First-principles data

Compound; Symmetry; Case; Method; Remark; Result
S2SeTe2Zn5; Cm; (001) biaxial strain, ε = +1%; GGA-PBEsol; without LO-TO splitting; maximum zone-center phonon frequency (no LO-TO splitting) 305 cm^-1
F6Mg2Zn; P42/mnm; temperature: 300; Boltzmann equation in PET-MAD, on a structure that the potential relaxed and DFT didn't; -; "fractional contribution of the wave-like channel to κ_ph at T = 300 K from the BTE using a machine-learning potential (MLP) 7.89 %; Γ_4ph/Γ_total of heat-carrying modes (300 K, BTE, ML potential) 7.9 %; phonon mean free path at 50% cumulative lattice thermal conductivity at 300 K (BTE, machine-learning potential) 20.4 nm; κ_lat (a axis, 300 K, MLIP-BTE) 8.30 W/(m·K); bb component of the lattice thermal conductivity tensor at 300 K (BTE with MLIP force constants) 8.30 W/(m·K); κ_L along c at 300 K (MLIP-BTE) 10.41 W/(m·K)"
barium tetraphosphate; P-1; -; r²SCAN shifted to the HSE06 gap; -; "static index of refraction (electronic only) 1.63; clamped-ion dielectric permittivity ε(∞) 2.65; refractive index at a wavelength of 589 nm 1.64; long-wavelength birefringence 0.011; birefringence at a wavelength of 589 nm 0.012; V-number 76"
BiO4Y; P2/c; n-type conduction; HSE06+SOC; -; "S at carrier concentration 1e+18 cm⁻³ and T = 600 K -475 uV/K; S at carrier concentration 1e+19 cm⁻³ and T = 600 K -281 uV/K; S at carrier concentration 1e+20 cm⁻³ and T = 600 K -113 uV/K"
HfIrSb; P42/mmc; -; LDA; -; DOS within ~0.4 eV of E_F 0.576 states/eV per atom
Mg2SSe4TeZn4; C2/m; -; r²SCAN; -; theoretical bandgap 0.00 eV
HfMg2Pt3; P4/mmm; -; MACE-MPA-0 (machine-learned potential); -; softest optical mode frequency at q = 0 (negative if unstable) 66.25 cm^-1
MoRu3V4; Pmmm; -; r²SCAN; metallic, and in good metals electrons carry most of the heat; "Pugh's ratio B/G 2.30; speed of sound (longitudinal) 6.60 km/s; shear wave velocity 3.46 km/s; average sound speed v_avg 3.87 km/s; θ_Debye 483 K; κ_ph,min 1.3 W/(m·K)"
strontium aluminate; C2; hole carriers; HSE06+SOC; The holes are so heavy that they may hop rather than move in bands, which the calculation assumes; "S at carrier concentration 1e+18 cm⁻³ and T = 300 K 794 uV/K; S at carrier concentration 1e+19 cm⁻³ and T = 300 K 596 uV/K; S at carrier concentration 1e+20 cm⁻³ and T = 300 K 397 uV/K; S at carrier concentration 1e+21 cm⁻³ and T = 300 K 198 uV/K"
ScZn12 contact to AlN(000-1); -; -; r²SCAN; -; interfacial energy per unit area (γ_int) 1.81 J m-2
cobalt diarsenide; P21/c; -; GW (G₀W₀@HSE06); -; "Z factor at the valence band edge 0.77; spectral weight of the quasiparticle peak at the CBM 0.73"
Cr2Ni5Rh5; C2/m; -; r²SCAN; -; "ρλ along the worst axis 11.2 ×10⁻¹⁶ Ω m²; spin polarization P of the electric current 0.0 %"
ScMo2; Fd-3m; -; r²SCAN; -; "CIELAB lightness L* 85; CIELAB a* -2; colour coordinate b* 4; CIELAB chroma C* 5"
Pnma GeSe(100) on Immm LiC(112); -; -; r²SCAN+rVV10; -; "work per unit area to separate the interface into two free surfaces 0.30 J m-2; shortest interfacial contact distance 2.77 Å; interfacial dipole 0.04 eV"
FeCrTeO6; P-421m; -; r²SCAN; -; magnetization M 0.00 μ_B/atom
NaGaAsH; P3m1; -; GGA-PBEsol; -; bulk elastic modulus 35 GPa
AsS3Y; Ama2; -; HSE; -; "theoretical minimum direct energy gap 2.33 eV; theoretical band gap with SOC 2.33 eV"
CaPtF6(01-12)/As2Te3(001) interface; -; -; r²SCAN+rVV10 with HSE06 band edges; -; "valence-band offset (film minus the substrate) -3.78 eV; conduction-band offset (film minus the substrate) 0.206 eV"
CoF6FeFr; Imma; -; HSE; -; "theoretical minimum direct energy gap 3.22 eV; theoretical band gap with SOC 2.45 eV"
BrCl5LuNa3; P1; -; GGA-PBEsol; -; "softest optical mode frequency at q = 0 (negative if unstable) 56.31 cm^-1; mean electronic dielectric constant ε_∞ 2.780; mean long-wavelength refractive index 1.667"
FeNi5Pt2; I4/mmm; -; r²SCAN; -; "ρλ along the worst axis 12.9 ×10⁻¹⁶ Ω m²; spin polarization P of the electric current 60 %"
CoNOZn; P4/nmm; 600 K; r²SCAN; -; "κ_L along a 10 W/(m·K); b-axis lattice thermal conductivity 10 W/(m·K); c-axis lattice thermal conductivity 5.9 W/(m·K)"
AsHgInSe; R3m; point defect C_As; HSE; -; "transition level ε(0/-) measured from the VBM 0.02 eV; transition level ε(0/-) measured down from the CBM 0.18 eV"
B4O11Sc2Sr2; P-1; point defect Vac_Sr; r²SCAN with HSE06 band edges; further charges may be stable; "number of unpaired electrons in the -1 charge state 1; number of unpaired electrons in the -2 charge state 0.00"